According to r2SCAN with HSE06's shift, amorphous aluminum silicon boron oxynitride (Al0.49Si0.28B0.23O1.093N0.364) (remark: a learned potential made the glass) has a theoretical optical band gap (Tauc) of 5.434 eV and a refractive index at 633 nm of 1.706.
At the r2SCAN with HSE06's shift level, amorphous Se0.4Te0.31Si0.29 (remark: a learned potential made the glass; this method failed a lab check: Tauc gap, between like materials) shows a theoretical optical band gap (Tauc) of 1.647 eV.
At the r2SCAN with HSE06's shift level, amorphous Si50Sr28Al22 oxynitride with 23% N (remark: a learned potential made the glass) shows a theoretical optical band gap (Tauc) of 5.234 eV and a refractive index at 633 nm of 1.699.
At the r2SCAN with HSE06's shift level, amorphous silicon aluminum oxynitride (Si0.54Al0.46O1.354N0.277) (remark: a learned potential made the glass) shows a theoretical optical band gap (Tauc) of 5.70 eV and a refractive index at 633 nm of 1.675.